Within r²SCAN, Mn3B (Cmcm) is found to have a calculated density of 6.77 g/cm3, a decomposition energy ΔE_d (compound minus competing phases) of 18 meV per atom, a cohesive energy (E_coh) of 4.19 eV per atom and a DOS at E_F of 0.23 per eV per atom. Within r²SCAN, YCu4Si2 (Cmmm) is found to have a calculated density of 6.56 g/cm3, a decomposition energy ΔE_d (compound minus competing phases) of 35 meV per atom, a cohesive energy (E_coh) of 4.57 eV per atom and a DOS at E_F of 0.27 per eV per atom. DyNiSn4 (Cmmm, orthorhombic) was studied in r²SCAN, where its calculated density equals 8.29 g/cm3, its decomposition energy ΔE_d (compound minus competing phases) equals 131 meV per atom and its DOS at E_F equals 0.38 per eV per atom. LaSnZn (P6_3/mmc, hexagonal) was studied in r²SCAN, where its calculated density equals 6.80 g/cm3, its decomposition energy ΔE_d (compound minus competing phases) equals -90 meV per atom, its cohesive energy (E_coh) equals 3.66 eV per atom and its DOS at E_F equals 0.15 per eV per atom. Fe3O24P6Ti (R3, rhombohedral) was studied in r2SCAN+U, where its calculated density equals 2.77 g/cm3. Within r2SCAN+rVV10, Ga3Zr (Pm-3m, cubic) is found to have a calculated density of 7.37 g/cm3, a cohesive energy (E_coh) of 4.27 eV per atom and a DOS at E_F of 0.392 per eV per atom. BaCr2RuO6 (C2/m) was studied in r2SCAN+U, where its calculated density equals 5.14 g/cm3 and its decomposition energy ΔE_d (compound minus competing phases) equals 38 meV per atom. SrZnCr(PO4)2 (P-1) was studied in r2SCAN+U, where its calculated density equals 4.22 g/cm3 and its decomposition energy ΔE_d (compound minus competing phases) equals 37 meV per atom.